Computed values

| crystal | symmetry | theory | refractive index calculated with the PBEsol functional | optical birefringence from the PBEsol functional |
|---|---|---|---|---|
| HgF2 | Fm-3m | PBEsol, on the structure from r2SCAN+D4, of the electrons alone | 1.987 | 0.000 |